Computed values

Compound & Symmetry & Method & Nearest neighbours (Ru–Al) [Å] & Nearest neighbours (Mg–Al) [Å] \\
\hline
Mg2RuAl3 & P63/mmc & r2SCAN & 2.57 & 2.96 \\